{"compound": "ReK₂Br₄F₂", "space_group": "C2/m", "method": "r²SCAN+rVV10", "energy above hull (E_hull) [meV per atom]": 33, "cohesive energy (E_coh) [eV per atom]": 3.63, "density ρ [g/cc]": 4.41, "formation energy per atom including spin-orbit coupling [eV per atom]": -1.676}